Simulation summary

[LAK] CaAl2 (R-3m, #166): volume of the unit cell (hexagonal axes, 9 atoms) = 218.6 Å³
[r²SCAN+rVV10] MnTiTe2 (R-3m): unit cell volume (hexagonal axes) = 291.1 Å³, number of formula units Z = 3
[GFN1-xTB (tight binding)] Ge5Si3 (Pmm2, #25): conventional cell volume = 187.5 Å³, number of formula units Z = 1, volume per atom = 23.43 Å³
[DFT-r2SCAN] Mg4Rh2IrAu (C2/m, #12): unit cell volume = 242.5 Å³, number of formula units Z = 2
[r²SCAN+U] MgMn2O3 (P-3m1): cell volume V = 62.52 Å³, number of formula units Z = 1
[r²SCAN+rVV10] Gd2SBr2 (R-3m): conventional cell volume (hexagonal axes) = 400.5 Å³, number of formula units Z = 3
[DFT-r2SCAN] TiV3Ga2 (C2/m, #12): conventional cell volume = 348.5 Å³, number of atoms in the cell = 24
[SevenNet-0 (machine-learned potential)] MnAl3 (Fmmm): conventional cell volume (16 atoms) = 219.9 Å³
[DFT-r2SCAN] RbMn2P2 (I4/mmm, #139): unit cell volume (Z = 2) = 224.5 Å³
[DFT-r2SCAN] HgPu2O2 (I4/mmm, #139): volume of the conventional unit cell = 199.4 Å³, number of formula units Z = 2
[GFN1-xTB (tight binding)] Ga3Al2AsNP3 (C222_1, #20): volume of the unit cell (40 atoms) = 795.3 Å³
[r²SCAN+U] GdCrO3 (Pnma): unit cell volume (20 atoms) = 223.8 Å³, volume per atom = 11.19 Å³
[DFT-r2SCAN] MgCdS2 (I4_1/amd, #141): unit cell volume = 305.3 Å³, number of formula units Z = 4
[r²SCAN+rVV10] Na2SiSe4 (C2/m, #12): volume of the unit cell = 735.0 Å³, number of formula units Z = 4
[PET-OMat-S (machine-learned potential)] ScW5 (C2/m, #12): unit cell volume (Z = 2) = 200.3 Å³
[DFT-r2SCAN] Y3Ir2AgIn3 (P-62m, #189): volume of the conventional unit cell = 195.8 Å³, number of atoms in the cell = 9, volume per atom = 21.76 Å³
[SevenNet-0 (machine-learned potential)] ordered Mg0.75Zn0.25Se (Cmmm, #65): unit cell volume = 330.0 Å³, number of atoms in the cell = 16
[DFT-PBEsol] FeCo7 (P4/mmm, #123): volume of the unit cell (Z = 1) = 84.01 Å³, volume per atom = 10.50 Å³
[DFT (LDA)] hexagonal ZnTe (P6_3mc, #186): volume of the conventional unit cell (Z = 2) = 108.0 Å³
[DFT-PBE] fluorite-type SnO2: volume of the conventional unit cell (Z = 4) = 134.9 Å³
[DFT-PBEsol] Ga2B2PSb3 (R3m, #160): unit cell volume (hexagonal axes, Z = 3) = 501.6 Å³
[DFT-PBE] Hf4ZrC2N3 (Imm2, #44): cell volume V (Z = 2) = 242.4 Å³
[SevenNet-l3i5 (machine-learned potential)] ordered Pt2Ge0.5Si0.5 (Pmc2_1, #26): unit cell volume = 186.2 Å³, number of atoms in the cell = 12, volume per atom = 15.52 Å³
[SevenNet-l3i5 (machine-learned potential)] ordered LiBa0.5Sr0.5P (P-3m1, #164): unit cell volume = 144.0 Å³, number of atoms in the cell = 6, volume per atom = 24.00 Å³